Boltzmann equation in the hybrid HSE06 predicts that ordered Ge0.25Si0.75C (#121) (temperature: 300) has a mean phonon thermal conductivity at 300 K from Boltzmann transport with the HSE06 hybrid functional of 194.77 W/mK, a min. principal κL (300 K, BTE, HSE06) of 191.34 W/mK, a ratio of maximum to minimum directional lattice thermal conductivity at 300 K from the Boltzmann transport equation with HSE06 of 1.03, a mean relative phonon linewidth at 300 K (BTE, HSE06) of 0.16 % and an off-diagonal share of the lattice thermal conductivity at 300 K in an HSE06 BTE calculation of 0.05 %.
r2SCAN predicts that Ti4SiPN2 (#187) has an optical reflectivity R at 450 nm of 53 %, an optical reflectivity R at 550 nm of 60 %, an optical reflectivity R at 633 nm of 59 % and an optical reflectivity R at 650 nm of 59 %.
r2SCAN predicts that ordered HfS2Br1.5Cl0.5 (#1) (remark: doubtful: it includes the strain energy of another functional's geometry) has an enthalpy of formation of -1.5 eV/atom.
r2SCAN predicts that niobium phosphide (Nb5P4) (#87) has an optical reflectivity R at 450 nm of 44 %, an optical reflectivity R at 550 nm of 46 %, an optical reflectivity R at 633 nm of 51 % and an optical reflectivity R at 650 nm of 53 %.
r2SCAN gives YSc2Ru3 (P4/mmm) an yttrium electric field gradient (Vzz) of -3.79 ×10²¹ V/m², a η of the EFG at Y of 0.00, a scandium electric field gradient (Vzz) of 0.56 ×10²¹ V/m², a η of the EFG at Sc of 0.00, a magnitude of e²qQ/h at the Sc site of 2.96 MHz and a highest-frequency Sc NQR line of 0.634 MHz.
SCAN predicts that the Ru-Pt compound RuPt (#123) (sheared by +1.8% between the [100] and [001] axes) has a density of states within about 0.2 eV of the Fermi energy of 1.200 states/eV per atom, a ⟨vF⟩ of 5.325 10⁵ m/s, a strain-induced change in total energy of 3.202 meV per atom and a shear component of the stress tensor of 4.178 GPa.
r2SCAN predicts that Sc4Se3S2 (#12) has an elastic shear modulus of 44.7 GPa, a Young's modulus of 109 GPa, a Poisson's ratio of 0.22, a density ρ of 4.12 g cm⁻³, a B of 65.9 GPa and an A^U of 0.44.
PBEsol gives molybdenum zinc carbide (Mo2ZnC) (#166) (with the lattice vectors of Cr2ZnC) a calculated energy gap of 0.0 eV.